{"formula": "ordered BaMg0.5Zn0.5Bi2", "sg": "I-4m2", "xc": "r2SCAN+rVV10", "distance to the convex hull [meV atom⁻¹]": 4, "energy of cohesion [eV per atom]": 2.99, "DOS(E_F) [per eV per atom]": 0.13, "bare Sommerfeld coefficient [mJ/(mol K²)]": 1.20, "density ρ [g/cm^3]": 7.61, "formation enthalpy with spin-orbit coupling [eV per atom]": -0.710}
{"formula": "Au3Pd12Sb", "sg": "Im-3m", "xc": "r2SCAN, harmonic, at constant volume", "constant-volume heat capacity at 298 K (r2SCAN, harmonic approximation) [J/(mol K)]": 386}
{"formula": "Fr2PdCl5", "sg": "P4/mmm", "xc": "r2SCAN+rVV10", "C_v(50 K) [J/(mol K)]": 88.0, "C_v(100 K) [J/(mol K)]": 142.4, "C_v(200 K) [J/(mol K)]": 180.0, "C_v(298 K) [J/(mol K)]": 189.6, "C_v(600 K) [J/(mol K)]": 196.8, "C_v(1000 K) [J/(mol K)]": 198.4}
{"formula": "Sn2NiCo6Si2", "sg": "P3m1", "xc": "PBEsol+DMFT", "Sommerfeld parameter γ [mJ/(mol K²)]": 59.41}
{"formula": "ordered AuTe0.5S0.5", "sg": "Cm", "xc": "r2SCAN+rVV10", "C_v(50 K) [J/(mol K)]": 22.4, "C_v(100 K) [J/(mol K)]": 34.8, "C_v(200 K) [J/(mol K)]": 44.4, "C_v(298 K) [J/(mol K)]": 47.2, "C_v(600 K) [J/(mol K)]": 49.2, "C_v(1000 K) [J/(mol K)]": 49.6}
{"formula": "Ga4AgP3Se2", "sg": "C2/c", "xc": "PET-MAD, harmonic, at constant volume, on a structure that the potential relaxed and DFT didn't", "harmonic heat capacity at 298 K by a learned potential [J/(mol K)]": 227}
{"formula": "SmB2C2", "sg": "P4/mbm", "xc": "r²SCAN", "distance to the convex hull [meV atom⁻¹]": 0.0, "DOS(E_F) [per eV per atom]": 0.18, "bare Sommerfeld coefficient [mJ/(mol K²)]": 2.15, "density ρ [g/cm^3]": 6.08}
{"formula": "Nb3Ba4O10", "sg": "I4/mmm", "xc": "r2SCAN, harmonic", "edge wavenumber ratio ν_high/ν_low for the first gap in the r2SCAN lattice vibration spectrum (1 in the absence of a gap)": 1, "r2SCAN ZPE [meV atom⁻¹]": 54.0, "r2SCAN vibrational entropy at 298 K [J/(mol K)]": 400}